Simulation summary

Within MACE-MPA-0 (machine-learned potential), triclinic Cs2ThH2S4 (P-1, #2) is found to have a lowest optical phonon at the zone centre (negative if imaginary) of 32.99 cm⁻¹.

The (010) surface of BiFeOTe2 (P1) (ending in O over 2 Bi) was studied in DFT (r2SCAN), where its work function equals 4.0 eV.

Within r2SCAN+rVV10 shifted to the HSE06 gap, rhombohedral ZrS2Br12 (R-3m, #166) is found to have a theoretical onset above band gap of 0.20 eV, an onset of direct absorption at 10 per μm of 2.94 eV, a direct absorption at 589 nm of 0.00 per μm and an efficiency of an ideal solar cell 0.5 μm thick by direct absorption of 7.1 %.

Within r2SCAN+rVV10, orthorhombic CaAl2Te4 (Cccm, #66) is found to have a shear modulus of 16.6 GPa, a Young's modulus of 42.1 GPa, a Poisson ratio of 0.27, a density of 4.56 g/cm³, a hydrostatic bulk modulus of 30.3 GPa and a universal anisotropy index of 1.9.

Within r2SCAN+rVV10 with HSE06 band edges, a Te monovacancy (VTe) in tetragonal Ga2TeS2 (I4_1md, #109) (remark: further charges may be stable) is found to have an emission width at 300 K (hole capture at charge -1) of 0.39 eV.

Tl2TiCl6 (Fm-3m) was studied in r2SCAN+rVV10, where its mean Bader charge (Tl) equals 0.81 e, its mean Bader charge (Ti) equals 2.11 e and its mean Bader charge (Cl) equals -0.62 e.

orthorhombic HoFeC2 (Amm2, #38) was studied in DFT (r2SCAN), where its states at the Fermi level per eV per atom of its element (Ho 5d) equals 0.29, its states at the Fermi level per eV per atom of its element (Fe 3d) equals 0.89 and its states at the Fermi level per eV per atom of its element (C 2p) equals 0.13.

Within r2SCAN+rVV10 shifted to the HSE06 gap, orthorhombic LiAgHgBr4 (Imma, #74) is found to have a refractive index at long wavelengths of 2.12, an electronic permittivity of 4.48, a refractive index at 589 nm of 2.33, a birefringence at long wavelengths of 0.042, a birefringence at 589 nm of 0.105 and an onset of direct absorption at 1 per μm of 2.21 eV.

A S monovacancy (VS) in monoclinic BaPd2S4 (P2_1/m, #11) (site 2e at 0.8 0.25 0.51, in the growth that favours it most) was studied in r2SCAN with HSE06 band edges, where its formation energy with Fermi level in mid gap equals 0.59 eV.

Within DFT (r2SCAN), tetragonal MgZn2WN4 (I-42m, #121) is found to have an elastic constant (C11) of 220 GPa, an elastic constant (C12) of 119 GPa, an elastic constant (C13) of 123 GPa, an elastic constant (C33) of 196 GPa, an elastic constant (C44) of 88.5 GPa and an elastic constant (C66) of 92.2 GPa.

Within hybrid DFT (HSE06), triclinic Ca3Al3N5 (P-1, #2) is found to have a theoretical band gap of 3.9 eV.

N on O's site in CaBi2HfO6 (R3) (site 9b at 0.01 0.42 0.78) was studied in r2SCAN with HSE06 band edges, where its transition level above valence band (+3/+2) equals 0.73 eV and its transition level below conduction band (+3/+2) equals 3.55 eV.

rhombohedral Y8Pt3Te4S (R-3m, #166) was studied in r2SCAN+rVV10, where its reflectance (450 nm) equals 32 %, its reflectance (550 nm) equals 27 %, its reflectance (633 nm) equals 20 % and its reflectance (650 nm) equals 19 %.

Within BEEF-vdW, monoclinic Cu2CdSiS2Te2 (C2, #5) (+2% uniaxial strain along [001]) is found to have a volume of 25 Å³ per atom.

An O monovacancy neighboring a substitutional C impurity at the Al site (VO–CAl) in corundum (Al2O3) was studied in DFT (r2SCAN) (remark: a lower state of C_Al–v_O(+4) may be missing; C_Al–v_O(+4) may not be converged; C_Al–v_O(+3) may not be converged; C_Al–v_O can rearrange into a lower defect), where its transition level above valence band (+4/+3) equals -0.29 eV.

tetragonal Fe2C (I4/mcm, #140) was studied in SOGGA, where its volume equals 8 Å³ per atom.